Simulation summary

Formula	Symmetry	Case	Method	Remark	Result
orthorhombic MgGeO₃	Pbca	V_Mg center, 8c site (0.16, 0.12, 0.51)	r2SCAN with HSE06 band edges	further charges may be stable	no-phonon line energy for electron trapping by the defect in charge state -1 2.54 eV; E_rel (e⁻ capture at q = -1) 1.27 eV; mean energy of the phonons coupled to electron capture by a center of charge -1 65 meV; HR factor S, lower limit (e⁻ capture, charge state -1) 19.6; classical NMP barrier (e⁻ capture, initial charge state -1) 0.32 eV; E_em (radiative e⁻ capture, initial charge -1) 1.27 eV
monoclinic HfS₃	P2₁/m	P_S center, crystallographic site 2e, x/a = 0.03, y/b = 0.25, z/c = 0.83	r2SCAN+rVV10 with HSE06 band edges	-	zero-phonon transition energy for hole capture by the q = -1 defect 1.25 eV; d_FC (hole capture, initial charge state -1) 0.28 eV; average phonon energy for hole capture in charge state -1 29 meV; lower bound on the HR factor for hole capture at charge -1 9.4; classical activation barrier to radiationless hole capture at a centre of charge -1 0.87 eV; emission peak energy for radiative hole capture in charge state -1 0.98 eV
wolframite-type MgWO₄	-	Ce_Mg center	r2SCAN with HSE06 band edges	further charges may be stable	zero-phonon transition energy for hole capture by the q = +1 defect 2.95 eV; d_FC (hole capture, initial charge state +1) 0.73 eV; average phonon energy for hole capture in charge state +1 84 meV; lower bound on the HR factor for hole capture at charge +1 8.7; classical activation barrier to radiationless hole capture at a centre of charge +1 1.68 eV; emission peak energy for radiative hole capture in charge state +1 2.21 eV
brookite TiO₂	-	C_O center, 8c site (0.18, 0.51, 0.35)	r2SCAN with HSE06 band edges	further charges may be stable	zero-phonon transition energy for hole capture by the q = -2 defect 2.58 eV; d_FC (hole capture, initial charge state -2) 0.69 eV; average phonon energy for hole capture in charge state -2 74 meV; lower bound on the HR factor for hole capture at charge -2 9.2; emission peak energy for radiative hole capture in charge state -2 1.90 eV
K3AlP2	P-1	P vacancy, site 2i at 0.41 0.41 0.96	r2SCAN+rVV10 with HSE06 band edges	further charges may be stable	zero-phonon transition energy for hole capture by the q = +1 defect 0.71 eV; d_FC (hole capture, initial charge state +1) 0.55 eV; average phonon energy for hole capture in charge state +1 28 meV; lower bound on the HR factor for hole capture at charge +1 19.8; classical activation barrier to radiationless hole capture at a centre of charge +1 0.01 eV
fluorite CeO₂	-	Wᵢ center	DD-RSH-CAM	-	zero-phonon transition energy for hole capture by the q = +3 defect 2.57 eV; d_FC (hole capture, initial charge state +3) 0.69 eV; average phonon energy for hole capture in charge state +3 57 meV; lower bound on the HR factor for hole capture at charge +3 12.1; classical activation barrier to radiationless hole capture at a centre of charge +3 1.28 eV; emission peak energy for radiative hole capture in charge state +3 1.88 eV
BaGa2Se4	Cccm	Se on Ga's site	r2SCAN+rVV10 with HSE06 band edges	-	zero-phonon transition energy for hole capture by the q = -1 defect 1.49 eV; d_FC (hole capture, initial charge state -1) 0.46 eV; average phonon energy for hole capture in charge state -1 13 meV; lower bound on the HR factor for hole capture at charge -1 35.1; classical activation barrier to radiationless hole capture at a centre of charge -1 0.58 eV; emission peak energy for radiative hole capture in charge state -1 1.03 eV
monoclinic BaIn₂O₄	P2₁/c	Mg_In center, crystallographic site 4e, x/a = 0.08, y/b = 0.24, z/c = 0.19	r2SCAN with HSE06 band edges	further charges may be stable	no-phonon line energy for electron trapping by the defect in charge state 0 1.75 eV; E_rel (e⁻ capture at q = 0) 0.62 eV; mean energy of the phonons coupled to electron capture by a center of charge 0 50 meV; HR factor S, lower limit (e⁻ capture, charge state 0) 12.5; classical NMP barrier (e⁻ capture, initial charge state 0) 0.51 eV; E_em (radiative e⁻ capture, initial charge 0) 1.13 eV
monoclinic KB₂₁H₁₈	C2	V_B center, 4c site (0.24, 0.19, 0.37)	r2SCAN with HSE06 band edges	-	zero-phonon transition energy for hole capture by the q = -1 defect 2.81 eV; d_FC (hole capture, initial charge state -1) 0.74 eV; average phonon energy for hole capture in charge state -1 82 meV; classical activation barrier to radiationless hole capture at a centre of charge -1 1.43 eV; emission peak energy for radiative hole capture in charge state -1 2.06 eV; emission bandwidth at 300 K for hole capture by a center of charge -1 0.61 eV
tetragonal Cd₄TeSeS₂	I4̄2m	V_Se center	r2SCAN+rVV10 with HSE06 band edges	further charges may be stable	no-phonon line energy for electron trapping by the defect in charge state +1 1.01 eV; E_rel (e⁻ capture at q = +1) 0.68 eV; mean energy of the phonons coupled to electron capture by a center of charge +1 15 meV; HR factor S, lower limit (e⁻ capture, charge state +1) 44.7; classical NMP barrier (e⁻ capture, initial charge state +1) 0.04 eV
2H-WSe₂	-	As_W center	r2SCAN+rVV10 with HSE06 band edges	further charges may be stable	no-phonon line energy for electron trapping by the defect in charge state 0 0.98 eV; E_rel (e⁻ capture at q = 0) 0.02 eV; E_em (radiative e⁻ capture, initial charge 0) 0.95 eV; 300 K emission peak width (FWHM) for capture of a CBM electron by the 0 charge state 0.08 eV
orthorhombic AgGaS₂	-	Co_Ga center	r2SCAN with HSE06 band edges	-	no-phonon line energy for electron trapping by the defect in charge state 0 1.42 eV; E_rel (e⁻ capture at q = 0) 0.16 eV; E_em (radiative e⁻ capture, initial charge 0) 1.26 eV; 300 K emission peak width (FWHM) for capture of a CBM electron by the 0 charge state 0.21 eV
GeSiS4	I-4	Mn on Ge's site	r2SCAN with HSE06 band edges	-	no-phonon line energy for electron trapping by the defect in charge state 0 2.11 eV
orthorhombic Ca₃MgO₄	Cmmm	V_Ca center, at (0, 0, 0), Wyckoff 2a	r2SCAN with HSE06 band edges	further charges may be stable	no-phonon line energy for electron trapping by the defect in charge state -1 4.45 eV; E_rel (e⁻ capture at q = -1) 1.26 eV; mean energy of the phonons coupled to electron capture by a center of charge -1 52 meV; HR factor S, lower limit (e⁻ capture, charge state -1) 24.2; classical NMP barrier (e⁻ capture, initial charge state -1) 2.01 eV; E_em (radiative e⁻ capture, initial charge -1) 3.19 eV